1. rutile IrO2: hybrid DFT (HSE06) total magnetic moment 0.00 μB/formula unit
2. Mg2As2O7 in P21: DFT (r2SCAN) total magnetic moment 0.00 μB/formula unit
3. GdNiP in P-6m2: DFT (r2SCAN) total magnetic moment 7.31 μB/formula unit
4. CaAuMnSi2 in I-4m2: DFT (PBEsol) (remark: another spin order may be lower) total magnetic moment 3.12 μB/formula unit
5. ScOCl in Pmmn: DFT (r2SCAN) total magnetic moment 0.00 μB/formula unit
6. half-Heusler CuCdSb: DFT (PBEsol) total magnetic moment 0.00 μB/formula unit
7. Tl2CdSnSe4 in I-42m: HSEsol total magnetic moment 0.00 μB/formula unit
8. RbU2O6 in Pmc21: DFT (r2SCAN) total magnetic moment 0.00 μB/formula unit
9. InZr2N2 in R3m: DFT (r2SCAN) total magnetic moment 0.00 μB/formula unit
10. Ba2SrWO6 in C2/m: DFT (r2SCAN) total magnetic moment 0.00 μB/formula unit
11. ScRhGe in Pnma: DFT (r2SCAN) total magnetic moment 0.00 μB/formula unit
12. CsCu4Au6 in P-31m: DFT (PBE) total magnetic moment 0.00 μB/formula unit
13. BaRh2Ge2As4 in I4/mcm: DFT (r2SCAN) total magnetic moment 0.00 μB/formula unit
14. EuFCl in P4/nmm: HSEsol total magnetic moment 7.00 μB/formula unit
15. ZrCu in Pm-3m: DFT (r2SCAN) total magnetic moment 0.8 μB/formula unit
16. Sr2CdAs2 in Cmc21: HSE06+D3 total magnetic moment 0.00 μB/formula unit
17. SrAlSi5O2N7 in P1: DFT (r2SCAN) total magnetic moment 0.00 μB/formula unit
18. Np(BF4)3 in P63/m: DFT (r2SCAN) total magnetic moment 0.00 μB/formula unit
19. Ba5Ru2O9(O2) in C2/c: DFT (r2SCAN) total magnetic moment 0.00 μB/formula unit
20. KV6O15F in Amm2: PBE+U total magnetic moment 0.05 μB/formula unit
21. InSn3As in Pmn21: r²SCAN+rVV10 total magnetic moment 0.00 μB/formula unit
22. tetragonal perovskite SrRuO3 in I4/mcm: HSEsol total magnetic moment 2.0 μB/formula unit
23. La3Gd3AuBi2 in P-62m: DFT (r2SCAN) total magnetic moment 26.77 μB/formula unit
24. AgI-IV: r²SCAN+rVV10 total magnetic moment 0.00 μB/formula unit
25. Na2ZnGe in Cmcm: DFT (r2SCAN) total magnetic moment 0.00 μB/formula unit
26. CaCl2F8 in C2/m: DFT (r2SCAN) total magnetic moment 0.00 μB/formula unit
27. CuCdBeAlTe4 in I-4: r²SCAN+rVV10 total magnetic moment 0.00 μB/formula unit
28. ScCo2Sn in P4/mmm: DFT (PBEsol) (remark: other calculations of this phase find no net moment) total magnetic moment 0.81 μB/formula unit
29. CsPrS2 in R-3m: HISS (remark: other calculations of this phase find no net moment) total magnetic moment 2.0 μB/formula unit
30. Mn6AlGaC2 in P4/mmm: WC (remark: other calculations of this phase find no net moment) total magnetic moment 8.51 μB/formula unit
31. AgHgTeCl in P4/nmm: r²SCAN+rVV10 total magnetic moment 0.00 μB/formula unit
32. CuBe2AlSe4 in I-4: hybrid DFT (HSE06) total magnetic moment 0.00 μB/formula unit